| Crystal | Symmetry | Theory | Result |
|---|---|---|---|
| wolfram (W) | P6/mmm | HSE | volume of the unit cell 48.63 Å³; number of atoms in the cell 3; volume per atom 16.21 Å³ |
| Hf$_2$CrAg | P4/mmm | GGA-PBEsol | volume of the unit cell (4 atoms) 69.90 Å³ |
| MgInS$_2$I | P2/m | PET-MAD-S 1.6 (machine-learned potential) | conventional cell volume 134.4 Å³; number of atoms in the cell 5 |
| In$_3$Ga | Cmmm | WC | unit cell volume 193.4 Å³; number of formula units Z 2 |
| BaSr$_2$S$_3$ | Immm | MS1 | cell volume V 378.5 Å³; number of formula units Z 2; volume per atom 31.54 Å³ |
| Pt10Cd2AsP | I4/mmm | PET-OMat-S (machine-learned potential) | unit cell volume 460.2 Å³; number of formula units Z 2 |
| ordered In$_{0.5}$Ga$_{0.5}$As | P3m1 | GFN1-xTB (tight binding) | conventional cell volume (8 atoms) 201.7 Å³ |
| delafossite silver chromium dioxide | R$\bar{3}$m | r²SCAN+U | conventional cell volume (hexagonal axes) 144.2 Å³; number of atoms in the cell 12 |
| SrCoGeO$_4$ | Cc | r²SCAN+U | unit-cell volume (Z = 4) 402.9 Å³ |
| C15 NbCo$_2$ | Fd$\bar{3}$m | MACE-MPA-0 (machine-learned potential) | volume of the conventional unit cell 306.3 Å³; number of formula units Z 8 |
| Cd$_3$HgS$_3$Te | R3m | vdW-DF | volume of the conventional unit cell (hexagonal axes) 707.2 Å³; number of formula units Z 3 |
| Sr$_2$Ga$_2$O$_5$ | C2/m | r²SCAN | conventional cell volume 243.0 Å³; number of atoms in the cell 18 |
| Zn2SSe | P3m1 | Stillinger-Weber (force field) | conventional cell volume 85.70 Å³; number of formula units Z 1 |
| Ge3SnO8 | C2/m | SevenNet-l3i5 (machine-learned potential) | cell volume 250.2 Å³; number of formula units Z 2 |
| Cu$_6$Mn$_{13}$Ga$_5$Te$_{24}$ | C222 | r²SCAN+rVV10 | unit cell volume (Z = 2) 2764 Å³ |
| TaNbMo2O11 | R3m | PBE+D3(BJ) | cell volume (hexagonal axes) 700.7 Å³; number of atoms in the cell 45; volume per atom 15.57 Å³ |
| Pt$_5$CuP | P4/mmm | r²SCAN | conventional cell volume 104.0 Å³; number of atoms in the cell 7; volume per atom 14.86 Å³ |
| Er3Gd2Sn2P | Amm2 | PBE+U | volume of the conventional unit cell 851.2 Å³; number of formula units Z 4 |
| RbCsCaH4 | I4mm | r²SCAN+D3(BJ) | cell volume (14 atoms) 305.6 Å³ |
| SrAuGe$_3$ | I4mm | HSE | unit cell volume (Z = 2) 216.8 Å³ |
| Sc2InSb | R-3m | HSE | unit cell volume (hexagonal axes, 12 atoms) 307.2 Å³ |
| SnCdS$_2$ | R$\bar{3}$m | DFT-LDA | cell volume (hexagonal axes) 256.2 Å³; number of formula units Z 3 |
| Sc$_2$SbTe | P4/mmm | PET-OMAD-S (machine-learned potential) | volume of the unit cell 97.49 Å³; number of atoms in the cell 4; volume per atom 24.37 Å³ |
| Ca$_2$ZnGa$_3$ | Cm | r²SCAN | volume of the conventional unit cell (Z = 2) 248.9 Å³; volume per atom 20.74 Å³ |
| Pu$_2$Ti$_2$O$_5$Te$_2$ | I4/mmm | r²SCAN+rVV10 | unit cell volume 392.0 Å³; number of formula units Z 2; volume per atom 17.82 Å³ |
| Li$_2$NaAuO | P4/mmm | GGA-PBEsol | unit cell volume 71.82 Å³; number of formula units Z 1 |
| BaSrZn2Ge2 | P-6m2 | GGA-PBE | unit cell volume 160.6 Å³; number of formula units Z 1 |
| Y$_4$CoCuPd | P2/m | r²SCAN | unit cell volume 316.6 Å³; number of atoms in the cell 14 |
| LiMgAl$_2$ | Fm$\bar{3}$m | r²SCAN | volume of the conventional unit cell (Z = 4) 284.2 Å³; volume per atom 17.76 Å³ |
| rock-salt CaTe | Fm-3m | HSE | unit-cell volume (8 atoms) 259.8 Å³ |
| CrVO4-type thallic phosphate | - | r²SCAN+rVV10 | unit cell volume (Z = 4) 308.6 Å³ |
| La$_3$HfO | Pm$\bar{3}$m | r²SCAN+rVV10 | cell volume (Z = 1) 129.0 Å³; volume per atom 25.80 Å³ |